DFT results

1. (110)-oriented FeSi-type PdGa surface, Ga-terminated, with PdGa beneath: DFT-r2SCAN work function 4.71 eV
2. (320)-oriented monoclinic Hf₂V₂Si₃ surface (P2₁/c): DFT-r2SCAN work function 4.30 eV
3. (001)-oriented tetragonal YB₂C₂ surface (P4/mbm): DFT-r2SCAN work function 3.29 eV
4. (112̄0)-oriented rhombohedral Sr₃NiRhO₆ surface (R3̄c), terminated by 2 Sr, with 2 O beneath: DFT-r2SCAN work function 2.41 eV